DFT results

formula & space group & system & observed & theory & result \\
\hline
low quartz (SiO$_{2}$) & - & ε_[0001] = +1.5%, uniaxial & unstrained SiO2 (α-quartz, P3121): electronic permittivity 2.4 & DFT-PBEsol & lowest optical phonon at the zone centre (negative if imaginary) 117.2 cm⁻¹; mean electronic relative permittivity 2.466 \\
Mn$_{6}$AgZnC$_{2}$ & Fm-3m & - & - & DFT-r2SCAN & largest atomic moment 3.14 μB; magnetisation 1.84 T; size of the spin polarisation at Fermi level 4 %; lead of parallel spins over the best other order 10 meV per magnetic atom \\
defect chalcopyrite HgGa2S4 & I-4 & - & smallest direct gap 2.84 eV (thiogallate, 300 K, optical) & DFT (LDA) & calculated smallest direct gap 1.595 eV \\
tetragonal BaO$_{2}$ & I4/mmm & -1.2% equibiaxial strain in (001) & - & DFT-PBEsol & lowest optical phonon at the zone centre (negative if imaginary) 168.4 cm⁻¹ \\